Formula  Symmetry  Functional  Result
tetragonal NbZn₂In intermetallic  No. 123  GGA-PBEsol  cell volume (4 atoms) 65.38 Å³; volume per atom 16.34 Å³
trigonal ZrTaAl₂ intermetallic  No. 156  GGA-PBE  cell volume 222.9 Å³; number of atoms in the cell 12; volume per atom 18.58 Å³
In2BSb3  Imm2  PBE+D3  cell volume 347.9 Å³; number of formula units Z 2; volume per atom 28.99 Å³
orthorhombic nickel thallium antimonide Ni₂TlSb  No. 36  GGA-PBE  cell volume (32 atoms) 556.5 Å³
VIr2Zn  P4/mmm  SCAN  cell volume 53.21 Å³; number of formula units Z 1
tetragonal Sc₄GeCAs  No. 107  r2SCAN meta-GGA  cell volume (14 atoms) 263.6 Å³; volume per atom 18.83 Å³
hexagonal lanthanum gold germanide LaAuGe  No. 194  r2SCAN meta-GGA  cell volume 144.1 Å³; number of atoms in the cell 6
cubic tungsten(IV) sulfide  No. 227  GGA-PBE  cell volume 853.4 Å³; number of formula units Z 16; volume per atom 17.78 Å³